{"formula": "tetragonal Ru₂NbSn intermetallic", "sg": "#139", "xc": "DFT (r2SCAN)", "unit-cell volume (Z = 2) [Å³]": 128.2, "volume per atom [Å³]": 16.03}
{"formula": "Zr3AlB", "sg": "Pm-3m", "xc": "OFR2", "cell volume V (Z = 1) [Å³]": 96.61}
{"formula": "rhombohedral InAu₃Sn₃ intermetallic", "sg": "#148", "xc": "DFT (r2SCAN)", "cell volume (hexagonal axes, 42 atoms) [Å³]": 1050, "volume per atom [Å³]": 25.01}
{"formula": "rhombohedral BaMgAgGa intermetallic", "sg": "#160", "xc": "CHGNet 0.3.0 (machine-learned potential)", "unit-cell volume (hexagonal axes) [Å³]": 342.3, "number of formula units Z": 3}
{"formula": "SrMgVN3", "sg": "P21", "xc": "DFT (PBEsol)", "unit cell volume (Z = 2) [Å³]": 170.2, "volume per atom [Å³]": 14.18}
{"formula": "behierite (TaBO₄)", "xc": "DFT (r2SCAN)", "cell volume [Å³]": 212.2, "number of atoms in the cell": 24}
{"formula": "tetragonal niobium phosphide (NbP)", "sg": "#109", "xc": "MACE-MPA-0+D3(BJ) (machine-learned potential)", "unit cell volume [Å³]": 120.5, "number of formula units Z": 4}
{"formula": "PtHgZn", "sg": "I4mm", "xc": "r2SCAN+rVV10", "unit cell volume [Å³]": 99.66, "number of formula units Z": 2}
{"formula": "orthorhombic SnSi₄Ge₅", "sg": "#44", "xc": "DFT (PBEsol)", "volume of the unit cell [Å³]": 453.1, "number of formula units Z": 2, "volume per atom [Å³]": 22.66}
{"formula": "rock-salt MgSe", "sg": "Fm-3m", "xc": "DFT (r2SCAN)", "cell volume V [Å³]": 163.9, "number of atoms in the cell": 8}
{"formula": "tetragonal WMnCoGa intermetallic", "sg": "#139", "xc": "SG4", "cell volume (16 atoms) [Å³]": 197.5}
{"formula": "tetragonal gold arsenide (AuAs₃)", "sg": "#123", "xc": "DFT (PBE)", "cell volume [Å³]": 83.98, "number of formula units Z": 1, "volume per atom [Å³]": 20.99}